Calculated properties

We ran r²SCAN on RhIrCu (P63mc) and found that its volume of the unit cell (6 atoms) is 80.04 Å³ and its volume per atom is 13.34 Å³. When Rh3Ni3Ru2Al8 (P4mm, #99) is calculated with r²SCAN+rVV10, the volume of the conventional unit cell (16 atoms) is 201.6 Å³. We ran MACE-MPA-0+D3(BJ) (machine-learned potential) on HBr phase III (Cmc21) (remark: doubtful: it relaxed to a cell whose proportions differ from the given one's by over 8%) and found that its volume of the conventional unit cell (Z = 4) is 190.0 Å³. When Ti2O (P4_2/mnm, #136) is calculated with r²SCAN, the unit-cell volume (6 atoms) is 73.38 Å³ and the volume per atom is 12.23 Å³.